compound & symmetry & theory & remark & net magnetic moment [μB/formula unit] \\
\hline
Ba$_3$Cu$_2$O$_6$ & I4/mmm & DFT (r2SCAN) & - & 0.00 \\
Rb$_2$CuAuSe$_2$ & P2/m & DFT (r2SCAN) & - & 0.00 \\
Ti$_2$Fe$_2$GeSi & Pmc2$_1$ & DFT (r2SCAN) & - & 4.03 \\
Re$_2$TcO$_6$ & P$\bar{3}$1m & r²SCAN+U & - & 0.00 \\
CaMnAsBi & I4/mmm & DFT (PBEsol) & - & 0.00 \\
K$_2$PdH$_5$ & P4/mmm & DFT (r2SCAN) & - & 0.00 \\
Zn$_2$PdIrS$_5$ & P$\bar{1}$ & r²SCAN+rVV10 & - & 0.00 \\
Y$_2$BiScO$_6$ & R$\bar{3}$ & DFT (r2SCAN) & - & 0.00 \\
Re$_5$RuB$_{12}$ & P$\bar{6}$2m & DFT (r2SCAN) & - & 0.00 \\
VWO$_4$ & Pc & WC & - & 1.16 \\
FeNi$_2$ & I4/mmm & DFT (PBEsol) & - & 3.8 \\
ScNiSi & P$\bar{6}$2m & DFT (r2SCAN) & - & 0.00 \\
Ti$_2$Co & I4/mcm & DFT (PBE) & - & 0.00 \\
Zn2GeVAs4 & I-42m & hybrid DFT (HSE06) & not the ground state & 1.00 \\
FeAu & P4/nmm & DFT (LDA) & - & 2.59 \\
Sr2ScGaO5 & Ima2 & DFT (r2SCAN) & - & 0.00 \\
MnRuSn & C2/m & DFT (r2SCAN) & the magnetic order is undecided & 2.23 \\
Y4Co4InGa & P4/m & DFT (LDA) & doubtful; another spin order may be lower & 0.92 \\
Fe5W3 & R32 & hybrid DFT (HSE06) & another spin order may be lower & 11.85 \\
Cs$_2$CrAs$_2$ & Ibam & r²SCAN+rVV10 & the magnetic order is undecided & 2.0 \\
Ra$_3$Fe$_4$CrO$_{12}$ & C2 & PBE+U & - & 0.00 \\
LiBiSn$_2$Te$_4$ & C2/m & r²SCAN+rVV10 & - & 0.00 \\
Zr3N4 & Pnma & r²SCAN+rVV10 & - & 0.00 \\
SrSc$_2$O$_4$ & Fd$\bar{3}$m & DFT (r2SCAN) & - & 0.00 \\